{"formula": "monoclinic zirconium dioxide", "sg": "P2_1/c", "case": "Ca-for-Zr substitution paired with a Cl-for-O substitution", "xc": "PBE0", "remark": "the host may rearrange around Ca_Zr–Cl_O(+1); the host may rearrange around Ca_Zr(0)", "E_bind (> 0 is attractive) for Ca(Zr)^{0} + Cl(O)^{+} → (Ca(Zr)–Cl(O))^{+} [eV]": 0.88}